First-principles data

PET-MAD predicts that the (111) surface of Ta3MoC4 (Pm-3m) has a ΔE_ads of undissociated CH4 (relaxed and computed with an ML potential) of -0.29 eV and a CH4 dissociation final-state energy E_FS (adjacent fragments, ML potential energies and geometries) of -1.83 eV.
PET-MAD predicts that the (1 0 1) surface plane of Zr2Ni2SnSb (zirconium nickel tin antimonide) (No. 115) has a ΔE_ads of undissociated CH4 (relaxed and computed with an ML potential) of -0.59 eV and a CH4 dissociation final-state energy E_FS (adjacent fragments, ML potential energies and geometries) of -1.42 eV.